{"compound": "LaNi4Rh", "space_group": "Cmmm, no. 65", "method": "r²SCAN", "average Bader volume of La [Å3]": 19.2, "average Bader volume of Ni [Å3]": 12.6, "average Bader volume of Rh [Å3]": 18.3}
{"compound": "C16H14Cl2N4OZn", "space_group": "P-1, no. 2", "method": "r2SCAN+rVV10", "average Bader volume of Zn [Å3]": 11.7, "average Bader volume of C [Å3]": 10.7, "average Bader volume of O [Å3]": 14.2, "average Bader volume of N [Å3]": 10.6, "average Bader volume of H [Å3]": 5.9, "average Bader volume of Cl [Å3]": 32.8}
{"compound": "Sc2HfFe", "space_group": "Cmcm, no. 63", "method": "r²SCAN", "average Bader volume of Sc [Å3]": 13.2, "average Bader volume of Hf [Å3]": 27.5, "average Bader volume of Fe [Å3]": 26.3}
{"compound": "C10H9N3OS", "space_group": "P-1, no. 2", "method": "r2SCAN+rVV10", "average Bader volume of C [Å3]": 9.9, "average Bader volume of H [Å3]": 5.1, "average Bader volume of O [Å3]": 16.5, "average Bader volume of N [Å3]": 12.8, "average Bader volume of S [Å3]": 31.8}
{"compound": "Ca3Zn4Sn4", "space_group": "Immm, no. 71", "method": "r²SCAN", "average Bader volume of Ca [Å3]": 15.1, "average Bader volume of Zn [Å3]": 19.0, "average Bader volume of Sn [Å3]": 33.5}
{"compound": "Rb2AgCaI5", "space_group": "Cmc2_1, no. 36", "method": "r2SCAN+rVV10", "average Bader volume of Rb [Å3]": 29.2, "average Bader volume of Ag [Å3]": 25.0, "average Bader volume of Ca [Å3]": 14.9, "average Bader volume of I [Å3]": 51.9}
{"compound": "Fe2Pd3Pt2", "space_group": "Cmmm, no. 65", "method": "r²SCAN", "average Bader volume of Fe [Å3]": 10.0, "average Bader volume of Pd [Å3]": 15.6, "average Bader volume of Pt [Å3]": 17.6}
{"compound": "YRuAl5", "space_group": "P4/mmm", "method": "r²SCAN", "average Bader volume of Y [Å3]": 15.4, "average Bader volume of Ru [Å3]": 38.2, "average Bader volume of Al [Å3]": 14.6}
{"compound": "Mg14AlSi", "space_group": "Amm2, no. 38", "method": "r²SCAN", "average Bader volume of Mg [Å3]": 13.8, "average Bader volume of Al [Å3]": 47.8, "average Bader volume of Si [Å3]": 48.3}
{"compound": "BaAsS2", "space_group": "P21/c", "method": "r2SCAN+rVV10", "average Bader volume of Ba [Å3]": 27.1, "average Bader volume of As [Å3]": 21.8, "average Bader volume of S [Å3]": 30.8}
{"compound": "Ca4Au5Zn3", "space_group": "Pm", "method": "r²SCAN", "average Bader volume of Ca [Å3]": 14.0, "average Bader volume of Au [Å3]": 29.4, "average Bader volume of Zn [Å3]": 18.1}
{"compound": "Fe4CoNi7", "space_group": "P-1, no. 2", "method": "r²SCAN", "average Bader volume of Fe [Å3]": 10.5, "average Bader volume of Co [Å3]": 10.8, "average Bader volume of Ni [Å3]": 11.3}
{"compound": "L12 Pd3Au", "space_group": "Pm-3m, no. 221", "method": "r²SCAN", "average Bader volume of Pd [Å3]": 15.0, "average Bader volume of Au [Å3]": 17.2}
{"compound": "inverse trirutile Cr2MoO6", "method": "r2SCAN+U", "average Bader volume of Cr [Å3]": 7.6, "average Bader volume of Mo [Å3]": 8.4, "average Bader volume of O [Å3]": 11.6}
{"compound": "TaCoGa2", "space_group": "P4/mmm, no. 123", "method": "r²SCAN", "average Bader volume of Ta [Å3]": 16.4, "average Bader volume of Co [Å3]": 12.2, "average Bader volume of Ga [Å3]": 13.5}
{"compound": "RbGdCuSe3", "space_group": "Cmcm, no. 63", "method": "r2SCAN+rVV10", "average Bader volume of Rb [Å3]": 27.4, "average Bader volume of Gd [Å3]": 17.0, "average Bader volume of Cu [Å3]": 14.4, "average Bader volume of Se [Å3]": 35.1}
{"compound": "TiTa2Rh9", "space_group": "P4/mmm, no. 123", "method": "r²SCAN", "average Bader volume of Ti [Å3]": 9.0, "average Bader volume of Ta [Å3]": 12.0, "average Bader volume of Rh [Å3]": 15.3}
{"compound": "C5H5AlBr3N", "space_group": "P2_1/c, no. 14", "method": "r2SCAN+rVV10", "average Bader volume of N [Å3]": 14.1, "average Bader volume of H [Å3]": 6.3, "average Bader volume of Al [Å3]": 4.9, "average Bader volume of C [Å3]": 11.2, "average Bader volume of Br [Å3]": 42.2}
{"compound": "Cu2Cr3GeS8", "space_group": "R-3m, no. 166", "method": "r²SCAN", "average Bader volume of Cu [Å3]": 13.5, "average Bader volume of Cr [Å3]": 9.5, "average Bader volume of Ge [Å3]": 11.1, "average Bader volume of S [Å3]": 21.9}
{"compound": "C10H6Br2O", "space_group": "P2_12_12_1, no. 19", "method": "r2SCAN+rVV10", "average Bader volume of C [Å3]": 10.3, "average Bader volume of H [Å3]": 5.9, "average Bader volume of O [Å3]": 16.0, "average Bader volume of Br [Å3]": 34.2}
{"compound": "HfNbN2", "space_group": "Pbcm, no. 57", "method": "r²SCAN", "average Bader volume of Hf [Å3]": 11.0, "average Bader volume of Nb [Å3]": 12.1, "average Bader volume of N [Å3]": 10.7}
{"compound": "Cr4CoIr3", "space_group": "I4/mmm, no. 139", "method": "r²SCAN", "average Bader volume of Cr [Å3]": 9.8, "average Bader volume of Co [Å3]": 12.1, "average Bader volume of Ir [Å3]": 17.9}
{"compound": "Cs4Sn3Br10", "space_group": "I4/mmm, no. 139", "method": "r2SCAN+rVV10", "average Bader volume of Cs [Å3]": 42.4, "average Bader volume of Sn [Å3]": 21.8, "average Bader volume of Br [Å3]": 42.2}
{"compound": "Ni3Cu2Al3", "space_group": "P-1", "method": "r²SCAN", "average Bader volume of Ni [Å3]": 15.5, "average Bader volume of Cu [Å3]": 14.6, "average Bader volume of Al [Å3]": 6.3}